DFT-r2SCAN gives SrAl4O7 (space group Pmn21) (remark: signs depend on the cell's orientation) an e15 component of the piezoelectric stress tensor of 0.24 C/m2, an e24 component of the piezoelectric stress tensor of 0.72 C/m2, an e31 component of the piezoelectric stress tensor of 0.04 C/m2, an e32 component of the piezoelectric stress tensor of -0.04 C/m2 and an e33 component of the piezoelectric stress tensor of 1.83 C/m2.
DFT-r2SCAN predicts that UPd2Si2 (space group I4/mmm, No. 139) has a ħω_p of 2.93 eV, a Fermi velocity v_F (rms) of 3.02 ×10⁵ m/s, a product of electrical resistivity ρ and carrier mean free path λ of 18.6 ×10⁻¹⁶ Ω m², a lowest plasma frequency ω_p of 2.88 eV, a largest intraband plasma frequency of 3.04 eV and a resistivity × MFP along the best axis of 17.5 ×10⁻¹⁶ Ω m².
HISS predicts that Sc3Pd2Zn (space group P4/mmm, No. 123) has a lowest ω_opt(Γ) (< 0 if imaginary) of 88.11 1/cm.
r2SCAN with HSE06 band edges predicts that a Co_Al center in BaAl4O7 (space group Pmn2_1, No. 31) (on the 4b lattice site at 0.25, 0.18, 0.47) has a luminescence band width at room temperature for capture of a hole by the defect with charge -1 of 0.74 eV.
r2SCAN+rVV10 predicts that LiBaDyTe3 (space group Cmcm, No. 63) (remark: 4f levels left out) has an E_hull of 0.0 meV atom⁻¹, a crystallographic density D_x of 5.99 g cm⁻³ and a formation enthalpy with spin-orbit coupling of -1.728 eV/atom.
r2SCAN+rVV10 with HSE06 band edges predicts that a hexagonal PtSn(10-11) contact to hexagonal MoTe2(0001) (remark: this method failed a lab check: a barrier's change between two metals on one substrate) has a Φ_Bn of 0.467 eV and a Φ_Bp of 0.742 eV.
r2SCAN+rVV10 gives protactinium(IV) chloride (PaCl4) (space group I4_1/amd, No. 141) a net magnetization of 0.0 μ_B/atom.
optB88-vdW gives ordered GeS0.125Se0.875 (space group Pm, No. 6) a formation energy per atom of -0.3 eV/atom.
PET-OMat-S (machine-learned potential) predicts that CoRhF6 (space group R-3, No. 148) has a C44 of 42.92 GPa, a Hill-averaged Poisson ratio of 0.156, an isotropic aggregate V_P of 3.926 km s⁻¹, a v_t (polycrystal) of 2.506 km s⁻¹ and an elastic Debye temperature θ_D of 349.0 K.
r2SCAN+U gives VF3 (space group I41/a) a 3d orbital population per V atom (occupied states) of 2.9, a normalized first moment of the occupied V 3d projected density of states about the VBM of -2.64 eV, a 2p orbital population per F atom (occupied states) of 5.6 and a normalized first moment of the occupied F 2p projected density of states about the VBM of -5.16 eV.
DFT-PBEsol gives Cr5Ge (space group Cmmm, No. 65) (at the lattice parameters of Cr5Si) a DOS within ~0.2 eV of E_F of 0.482 states/eV per atom.
a dielectric-dependent hybrid+SOC gives the PbZr0.25Hf0.75O3/PbHf0.75Sn0.25O3 heterojunction on BiScO3(001) (remark: this method failed a lab check: barrier for electrons) an E_c(PbHf0.75Sn0.25O3) - E_c(PbZr0.25Hf0.75O3) of 0.066 eV.
r2SCAN+rVV10 predicts that Bi (space group Cmmm) has a 6s orbital population per Bi atom (occupied states) of 1.9, a DOS-weighted average of E − E_F over occupied Bi 6s states of -10.82 eV, a 6p orbital population per Bi atom (occupied states) of 3.1 and a DOS-weighted average of E − E_F over occupied Bi 6p states of -2.61 eV.
DFT-r2SCAN predicts that BaSr2LaPd (space group P4/mmm, No. 123) has a barium 5d density of states at the Fermi energy per eV per barium atom of 1.04, a strontium 4d density of states at the Fermi energy per eV per strontium atom of 0.53, a lanthanum 5d density of states at the Fermi energy per eV per lanthanum atom of 1.16, a lanthanum 4f density of states at the Fermi energy per eV per lanthanum atom of 0.092 and a palladium 4d density of states at the Fermi energy per eV per palladium atom of 0.076.
DFT-r2SCAN predicts that Sc2RuSn (space group Fm-3m, No. 225) has a net magnetization of 0.0 μ_B/atom.
DFT-r2SCAN predicts that BaAg6In4 (space group P-6, No. 174) has a CIELAB lightness of 83, a color coordinate a* of 7, a CIE 1976 b* coordinate of -1 and a chroma (C*_ab) of 7.
DFT-PBEsol predicts that IrPtCu (space group P4/nmm, No. 129) has a lowest ω_opt(Γ) (< 0 if imaginary) of 78.02 1/cm.
DFT-r2SCAN predicts that Ba3Ag4In2 (space group C2/m, No. 12) has a ħω_p of 2.82 eV, a Fermi velocity v_F (rms) of 3.74 ×10⁵ m/s, a product of electrical resistivity ρ and carrier mean free path λ of 25.6 ×10⁻¹⁶ Ω m², a lowest plasma frequency ω_p of 2.14 eV, a largest intraband plasma frequency of 3.28 eV and a resistivity × MFP along the best axis of 20.5 ×10⁻¹⁶ Ω m².
DFT-r2SCAN predicts that YAlB4 (space group Cmmm, No. 65) has an ε′(633 nm) of 0.86 and an imaginary permittivity ε″ at 633 nm of 10.
DFT-r2SCAN gives Sc2MgAg2Au2In (space group P-4m2, No. 115) a wavelength of the reflectance dip of 430 nm and a dip reflectivity R_dip of 39 %.
DFT-r2SCAN gives HfTi2Fe3 (space group P4/mmm, No. 123) a density of electronic states at ε_F of 0.22 per eV per atom.
DFT-PBEsol gives K2ThCl4IBr (space group Cm) a direction-averaged optical dielectric constant of 2.956 and a static refractive index n(0) averaged over directions of 1.719.
DFT-PBEsol gives Al7P3Bi2Sb2 (space group R3m, No. 160) a C44 of 25.95 GPa, a Hill-averaged Poisson ratio of 0.285, an isotropic aggregate V_P of 4.716 km s⁻¹, a v_t (polycrystal) of 2.585 km s⁻¹ and an elastic Debye temperature θ_D of 290.2 K.
r2SCAN+U shifted to the HSE06 gap predicts that elpasolite Rb2NaCrF6 has a RI (long-wavelength limit) of 1.48, a high-frequency dielectric constant ε_∞ of 2.18, a n(589 nm) of 1.48, an Abbe's number of 87, a direct absorption onset at α = 1 μm⁻¹ of 8.43 eV and a theoretical onset–gap separation (E_onset − E_gap) of 2.59 eV.
r2SCAN+D3(BJ) predicts that a free-standing 2D crystal of stibnite antimony(III) sulfide (space group Pnma, No. 62) (number of layers: 1) has an energy of cleavage of 0.5 J/m².
DFT-r2SCAN predicts that Hf3Cu4Ga2 (space group C2/m, No. 12) has a reflectance at a wavelength of 450 nm of 41 %, a reflectance at a wavelength of 550 nm of 48 %, a reflectance at a wavelength of 633 nm of 52 % and a reflectance at a wavelength of 650 nm of 53 %.
DFT-r2SCAN predicts that NdFeSi2 (space group Cmcm) has a bulk resistivity times mean free path along the axis where the product is largest of 39.5 ×10⁻¹⁶ Ω m².
DFT-r2SCAN gives Ba3Al3N5 (space group P-1, No. 2) a B/G ratio of 2.19, a speed of longitudinal sound waves of 5.59 km s⁻¹, a shear-wave speed c_s of 2.98 km s⁻¹, an average sound speed v_avg of 3.33 km s⁻¹, a Θ_D of 391 K and a glass limit of κ_lat of 1.0 W/(m·K).
HSE06+SOC predicts that hole transport in Sr5CaSe6 (space group C2/m, No. 12) has a thermopower at 600 K for a doping level of 1e+18 cm⁻³ of 588 uV/K, a thermopower at 600 K for a doping level of 1e+19 cm⁻³ of 391 uV/K, a thermopower at 600 K for a doping level of 1e+20 cm⁻³ of 203 uV/K and a thermopower at 600 K for a doping level of 1e+21 cm⁻³ of 73 uV/K.
r2SCAN with HSE06 band edges predicts that a N_O center in alpha-La2W2O9 (Wyckoff position 2i (0.49, 0.15, 0.72), at the chemical potential limit that most favours the defect) (remark: further charges may be stable) has a defect formation energy at mid-gap of 2.16 eV.
r2SCAN+rVV10 predicts that ordered CdTe0.5Se0.5 (space group P-4m2, No. 115) has a mean linear CTE at room temperature of 3.9 ×10⁻⁶ K⁻¹, a linear thermal expansivity α averaged over the range 300–1000 K of 4.2 ×10⁻⁶ K⁻¹, a direction-averaged linear thermal expansivity at room temperature from a full quasi-harmonic calculation of 4.1 ×10⁻⁶ K⁻¹, an average Gruneisen parameter at room temperature of 0.43, a thermal pressure coefficient at room temperature of 0.56 MPa/K and a relative volume increase due to zero-point motion of 0.28 % of volume.
r2SCAN+SOC predicts that low-temperature phase MnBi (space group P63/mmc) has an orbital contribution to the Mn magnetic moment with spins oriented along the c axis of 0.055 Bohr magnetons and an orbital moment μ_L of Mn for spins parallel to the a axis of 0.084 Bohr magnetons.